formula; symmetry; case; functional; remark; result; experimental value
CuCrSbO₆; P4₂nm; -; r²SCAN+U; -; V/N 10.2 Å³ per atom; -
γ-indium monoselenide; -; Pb_Se defect (site 2 of 2), 1 in 14; rVV10; -; "calculated largest gap near E_F 0.208 eV; calculated electronic gap between occupied and empty levels 0.000 eV"; undoped InSe (γ, R3m): band gap = 1.25 eV (single crystal, 298 K, PL peak energy, exfoliated multilayer flake about 20 nm thick, photoluminescence)
RbMoO₂(AsO₄); Fddd; -; r2SCAN; -; B_0 40 GPa; -
TlCu₂F₄; C2/c; -; r²SCAN+U; -; "energy above the ground-state hull 98 meV atom⁻¹; density 6.53 g/cm³; formation energy with SOC -1.660 eV/atom"; -
Mg₂NiO₃; P3̄m1; at 300 K; r²SCAN+U; -; "lattice thermal conductivity 25 W/mK; κ_L (isotopically pure) 27 W/mK; κ_L at 100 nm grain size 15 W/mK; lattice thermal diffusivity 7.3 mm²/s; constant-volume volumetric heat capacity ρc_v 3.40 MJ/(m³ K); heat-capacity-weighted mean anharmonic linewidth relative to frequency (%) 0.94"; -
MgCoCrS4; Imma; -; HSE06; -; "electronic dielectric constant 7.42; refractive index n 2.72; n_max − n_min 0.151; reflectance in the transparent region below the gap 0.214; α_el 20.2 Å³ per formula unit"; -
YTiCo₄; F4̄3m; -; r2SCAN; -; formation enthalpy -0.09 eV/atom; -
Sr₃Re₂O₉; R3̄m; -; r2SCAN; -; g(E_F) 0.33 per eV per atom; -
α-La₂W₂O₉; -; vanadium incorporated on the tungsten sublattice, site 2i at 0.34 0.35 0.8; HSE06; -; "(-/+) defect level above the top of the valence band 1.63 eV; (-/+) defect level below the bottom of the conduction band 2.86 eV; (2-/-) defect level above the top of the valence band 3.21 eV; (2-/-) defect level below the bottom of the conduction band 1.28 eV"; -
HfS₂Br₂; C2/m; -; PET-OMAD-S+D3(BJ) (machine-learned potential); -; "VRH shear modulus G 16.44 GPa; VRH-averaged elastic modulus E 41.23 GPa; ν_VRH 0.254"; -
ordered SnAs₀.₅P₀.₅; Amm2; -; r2SCAN; -; electronic density of states N(E_F) with SO coupling 0.27 per eV per atom; -
monoclinic wolframite scandium niobate; -; Mg_Sc defect; r²SCAN with HSE06 band edges; further charges may be stable; "no-phonon line energy for electron trapping by the defect in charge state 0 4.19 eV; E_rel (e⁻ capture at q = 0) 1.25 eV; ⟨ħω⟩ (e⁻ capture, initial q = 0) 58 meV; lower bound on the Huang–Rhys factor S for electron capture in charge state 0 21.7; classical barrier for nonradiative electron capture in the 0 charge state 1.73 eV; vertical emission energy for radiative electron capture by the 0 state 2.94 eV"; -